First-principles data

Crystal, Symmetry, Method, Density [g/cm³], Energy above competing phases [meV/atom], Cohesive energy [eV/atom], States at Fermi level [per eV per atom]
AcTe2S, Cmcm, r2SCAN+rVV10, 7.05, -43, 4.51, 0.16